{"formula": "tetragonal perovskite SrHfO3", "case": "conduction electrons", "xc": "HSE06 + spin-orbit coupling", "Seebeck coefficient (1e+18 cm⁻³ doping, 600 K) [μV/K]": -584, "Seebeck coefficient (1e+19 cm⁻³ doping, 600 K) [μV/K]": -388, "Seebeck coefficient (1e+20 cm⁻³ doping, 600 K) [μV/K]": -210, "Seebeck coefficient (1e+21 cm⁻³ doping, 600 K) [μV/K]": -80}
{"formula": "Sr2LaTaN4", "sg": "Pmn21", "case": "holes", "xc": "r²SCAN + spin-orbit coupling", "Seebeck coefficient (1e+18 cm⁻³ doping, 600 K) [μV/K]": 711, "Seebeck coefficient (1e+19 cm⁻³ doping, 600 K) [μV/K]": 513, "Seebeck coefficient (1e+20 cm⁻³ doping, 600 K) [μV/K]": 316, "Seebeck coefficient (1e+21 cm⁻³ doping, 600 K) [μV/K]": 132}
{"formula": "pyrite-type MgTe2", "case": "conduction electrons", "xc": "r²SCAN + spin-orbit coupling", "remark": "The undoped crystal's own electrons and holes change the coefficient by 10 μV/K or more up to 10¹⁸ per cm³ at 900 K, and the second set's often at heavier doping and lower temperature too. Those values hang on the gap, and on giving electrons and holes the same relaxation time. r2SCAN usually makes a gap too narrow. HSE06 gives these bands a gap of 1.73 eV", "Seebeck coefficient (1e+18 cm⁻³ doping, 600 K) [μV/K]": -555, "Seebeck coefficient (1e+19 cm⁻³ doping, 600 K) [μV/K]": -362, "Seebeck coefficient (1e+20 cm⁻³ doping, 600 K) [μV/K]": -200, "Seebeck coefficient (1e+21 cm⁻³ doping, 600 K) [μV/K]": -116}
{"formula": "ordered HgTe0.8Se0.2", "sg": "No. 160", "case": "hole transport", "xc": "HSE06 + spin-orbit coupling", "Seebeck coefficient (1e+18 cm⁻³ doping, 600 K) [μV/K]": -36, "Seebeck coefficient (1e+19 cm⁻³ doping, 600 K) [μV/K]": 44, "Seebeck coefficient (1e+20 cm⁻³ doping, 600 K) [μV/K]": 120}
{"formula": "ordered Ba0.8Sr0.2O", "sg": "No. 87", "case": "hole transport", "xc": "HSE06 + spin-orbit coupling", "Seebeck coefficient (1e+18 cm⁻³ doping, 600 K) [μV/K]": 734, "Seebeck coefficient (1e+19 cm⁻³ doping, 600 K) [μV/K]": 536, "Seebeck coefficient (1e+20 cm⁻³ doping, 600 K) [μV/K]": 341, "Seebeck coefficient (1e+21 cm⁻³ doping, 600 K) [μV/K]": 170}
{"formula": "YAg3S3", "sg": "No. 148", "case": "conduction electrons", "xc": "r²SCAN + spin-orbit coupling", "Seebeck coefficient (1e+18 cm⁻³ doping, 600 K) [μV/K]": -522, "Seebeck coefficient (1e+19 cm⁻³ doping, 600 K) [μV/K]": -330, "Seebeck coefficient (1e+20 cm⁻³ doping, 600 K) [μV/K]": -181, "Seebeck coefficient (1e+21 cm⁻³ doping, 600 K) [μV/K]": -105}
{"formula": "SrGaSbO5", "sg": "No. 15", "case": "conduction electrons", "xc": "r²SCAN + spin-orbit coupling", "Seebeck coefficient (1e+18 cm⁻³ doping, 600 K) [μV/K]": -448, "Seebeck coefficient (1e+19 cm⁻³ doping, 600 K) [μV/K]": -254, "Seebeck coefficient (1e+20 cm⁻³ doping, 600 K) [μV/K]": -94}
{"formula": "CaCuSb", "sg": "P63/mmc", "case": "electrons", "xc": "r²SCAN + spin-orbit coupling", "remark": "The undoped crystal's own electrons and holes change the coefficient by 10 μV/K or more up to 10²⁰ per cm³ at 300 K, up to 10²¹ at 600 K and up to 10²¹ at 900 K, and the second set's often at heavier doping and lower temperature too. Those values hang on the overlap, and on giving electrons and holes the same relaxation time. r2SCAN can close a real gap. HSE06 gives these bands a gap of 0.11 eV", "Seebeck coefficient (1e+18 cm⁻³ doping, 600 K) [μV/K]": -26, "Seebeck coefficient (1e+19 cm⁻³ doping, 600 K) [μV/K]": -36, "Seebeck coefficient (1e+20 cm⁻³ doping, 600 K) [μV/K]": -115, "Seebeck coefficient (1e+21 cm⁻³ doping, 600 K) [μV/K]": -142}